Crystal & Symmetry & System & Method & Median free path ℓ of the phonons that carry heat [nm] & Median phonon group velocity (heat-carrying modes) [km/s] & Median relaxation time of heat-carrying phonons [ps] \\
\hline
hexagonal Pd$_2$Ge & P$\bar{6}$2m, no. 189 & at 300 K & DFT (r2SCAN) & 7.3 & 2.0 & 2.6 \\
monoclinic strontium tantalum oxynitride & Cc, no. 9 & at 600 K & DFT (r2SCAN) & 1.6 & 2.8 & 1.1 \\
SrAu2S2 & I41/amd & at 300 K & r2SCAN+rVV10 & 11 & 1.1 & 12 \\
monoclinic TlSmW$_2$O$_8$ & C2/c, no. 15 & at 300 K & DFT (r2SCAN) & 5.2 & 1.6 & 4.0 \\
monoclinic Cs$_2$La$_2$CeS$_6$ & C2/m, no. 12 & at 300 K & r2SCAN+rVV10 & 12 & 2.0 & 7.4 \\
AuRhO2 & P63/mmc & at 600 K & DFT (r2SCAN) & 49 & 3.1 & 13 \\
monoclinic Ho$_2$HgO$_4$ & C2/m, no. 12 & at 300 K & DFT (r2SCAN) & 51 & 2.1 & 20 \\
tetragonal SrAl$_2$Te$_4$ & I422, no. 97 & at 600 K & r2SCAN+rVV10 & 6.9 & 1.7 & 4.8 \\